Simulation summary

r²SCAN gives Ta7Mo(100) (space group #139) (9.2 Å film) a work function φ of 4.81 eV.

r2SCAN+rVV10 with HSE06 band edges gives HfSe2 on MoTe2 a conduction band offset of the top layer with respect to the bottom layer of -0.952 eV.

HSE predicts that Ti2FeIn (space group P-1) has a N(E) within ~0.4 eV of EF of 0.454 states/eV per atom.

MS0 gives Ag3In2Sn3 (space group #166) (remark: doubtful: it includes the strain energy of another functional's geometry) a heat of formation of 0.05 eV/atom.

HSE predicts that a sheet of MoSeTe (space group Imm2) (2 layers) has a surface ionization potential of 5.33 eV.

HSE predicts that CsBBr4 (space group #63) has a calculated Eg (direct) of 5.98 eV and a calculated band gap including spin-orbit coupling of 5.89 eV.

r2SCAN+U gives Ba3TiTa2O9 (space group #2) a magnitude of CQ(Ta) of 169 MHz and a frequency of the uppermost Ta NQR line of 34.1 MHz.

r²SCAN gives Hg_Al (4-fold site) in ScNiAl4 (space group #11) (1 in 16) a ΔE_sub of 1.19 eV.

r2SCAN+rVV10 gives P6/mmm SrAg5(0001) on Pbcm CaNb2O4(010) a shortest film–substrate distance of 2.95 Å and an interface dipole Δ of 1.69 eV.

HSE gives C14H12CuN4O4 (space group C2/c) a calculated Eg (direct) of 4.06 eV.

r²SCAN predicts that YMgRh2 (space group #123) has an average volume per atom of 17.3 Å^3/atom.

r2SCAN+rVV10 gives Ag2CdSnTe4 (space group #121) (at 300 K) an intragranular κ_lat along the a axis (grain size 100 nm) of 0.76 W/(m·K), a κL along b in a single 100 nm grain of 0.76 W/(m·K) and a phonon thermal conductivity in the c direction inside one 100 nm grain of 0.56 W/(m·K).